Ca2La4CoNi3 (Cm, #8), -1% biaxial strain in the (001) plane by r2SCAN => lowest optical phonon at the zone centre (negative if imaginary) 44.21 cm⁻¹
Ba2SrCaS4 (Cmmm, #65) by r2SCAN => lowest optical phonon at the zone centre (negative if imaginary) 73.75 cm⁻¹, mean electronic relative permittivity 4.422, long-wavelength refractive index (mean over directions) 2.103
CaAl2C2 (P-3m1, #164) by r2SCAN => lowest optical phonon at the zone centre (negative if imaginary) 202.0 cm⁻¹, mean lattice thermal conductivity at 300 K 30.05 W/(m K), lattice thermal conductivity across the c axis at 300 K 35.19 W/(m K), lattice thermal conductivity along the c axis at 300 K 19.76 W/(m K), mean lattice thermal conductivity at 300 K with a single isotope of each element 30.99 W/(m K)
Ti4NiCu (P4/mmm, #123) by EAM (force field) (remark: doubtful: it relaxed to a cell whose proportions differ from the given one's by over 8%) => lowest optical phonon at the zone centre (negative if imaginary) 114.3 cm⁻¹
GeBi2Te4 (R-3m, #166), -0.5% uniaxial strain along [0001] by r²SCAN+rVV10 => lowest optical phonon at the zone centre (negative if imaginary) 29.57 cm⁻¹
Mg3Sn3S4Se2 (P3m1, #156) by PET-OMat-S (machine-learned potential) => lowest optical phonon at the zone centre (negative if imaginary) 39.67 cm⁻¹
Mg8SeSTe6 (Pm, #6), -1% uniaxial strain along [010] by PET-MAD-S 1.6+D3(BJ) (machine-learned potential) => lowest optical phonon at the zone centre (negative if imaginary) 41.70 cm⁻¹
Hf2CrPd (Fm-3m, #225) by PET-OMat-S (machine-learned potential) => lowest optical phonon at the zone centre (negative if imaginary) 135.8 cm⁻¹
ordered AgCl0.75Br0.25 (I-42m, #121), -0.75% uniaxial strain along [001] by PBEsol => lowest optical phonon at the zone centre (negative if imaginary) 15.53 cm⁻¹
Ti2WP2 (P4/mbm, #127) by PET-MAD-S 1.6 (machine-learned potential) => lowest optical phonon at the zone centre (negative if imaginary) 119.3 cm⁻¹
TeO2 (C2), at 3 GPa by r2SCAN => lowest optical phonon at the zone centre (negative if imaginary) 118.4 cm⁻¹
Zn2CdAl2 (I4/mmm, #139) by HSE06 => lowest optical phonon at the zone centre (negative if imaginary) 52.75 cm⁻¹
Si3Se4 (Pbam, #55), +1.6% uniaxial strain along [010] by r2SCAN => lowest optical phonon at the zone centre (negative if imaginary) 18.40 cm⁻¹
WPtAg (P4/nmm, #129), +1.2% biaxial strain in the (001) plane by PBEsol => lowest optical phonon at the zone centre (negative if imaginary) 39.03 cm⁻¹
chalcopyrite ZnGeP2, -1% biaxial strain in the (110) plane by HSE06 => lowest optical phonon at the zone centre (negative if imaginary) 98.58 cm⁻¹
Co5Al3 (Im-3m, #229) by PBEsol => lowest optical phonon at the zone centre (negative if imaginary) 129.6 cm⁻¹
NaCdIrH6 (F-43m, #216), at 7.5 GPa by HISS+SOC => lowest optical phonon at the zone centre (negative if imaginary) 100.4 cm⁻¹
In4NPAs2 (Amm2, #38) by PET-MAD-S 1.6 (machine-learned potential) => lowest optical phonon at the zone centre (negative if imaginary) 47.74 cm⁻¹
TiPtGe (P-62m, #189) by PET-MAD-S 1.6 (machine-learned potential) => lowest optical phonon at the zone centre (negative if imaginary) 22.08 cm⁻¹
Sr3AuN (Pm-3m, #221) by PBEsol => lowest optical phonon at the zone centre (negative if imaginary) 39.34 cm⁻¹
Zr6WPt (I4/mmm, #139), at 1.5 GPa by PBEsol => lowest optical phonon at the zone centre (negative if imaginary) 100.6 cm⁻¹
AgCuCdSiSe4 (I-4, #82), +3.6% uniaxial strain along [110], other dimensions held by PBEsol => lowest optical phonon at the zone centre (negative if imaginary) 35.80 cm⁻¹
3R-MoS2, -1.5% uniaxial strain along [11-20] by rev-vdW-DF2 => lowest optical phonon at the zone centre (negative if imaginary) 281.2 cm⁻¹
Hf3V3C2N4 (P3m1) by MACE-MPA-0 (machine-learned potential) => lowest optical phonon at the zone centre (negative if imaginary) 61.02 cm⁻¹
NbRu3Si4 (R3) by PBEsol => lowest optical phonon at the zone centre (negative if imaginary) 149.3 cm⁻¹
TiMoHfO9 (P4mm, #99) by SevenNet-l3i5 (machine-learned potential) (remark: doubtful: it relaxed to a cell whose proportions differ from the given one's by over 8%) => lowest optical phonon at the zone centre (negative if imaginary) -137.6 cm⁻¹
ordered Cd0.25Zn0.75O (P-4m2, #115), +0.5% uniaxial strain along [001] by HSE06 => lowest optical phonon at the zone centre (negative if imaginary) 72.06 cm⁻¹
Sn3SbO4F3 (R3) by r2SCAN => lowest optical phonon at the zone centre (negative if imaginary) 57.62 cm⁻¹, mean electronic relative permittivity 4.054, long-wavelength refractive index (mean over directions) 2.013, birefringence (extraordinary less ordinary index) 0.159
C2H4N4 (P2_1/c, #14), at 0.5 GPa by CHGNet 0.3.0+D3(BJ) (machine-learned potential) => lowest optical phonon at the zone centre (negative if imaginary) 38.45 cm⁻¹
InGa2NAs2 (Cm, #8) by PBEsol => lowest optical phonon at the zone centre (negative if imaginary) 53.39 cm⁻¹
Ga7Sb5As2 (R3m) by r2SCAN => lowest optical phonon at the zone centre (negative if imaginary) 29.13 cm⁻¹
SrPtZn (P6_3/mmc, #194), on the lattice of BaPtZn by SevenNet-l3i5 (machine-learned potential) => lowest optical phonon at the zone centre (negative if imaginary) 33.97 cm⁻¹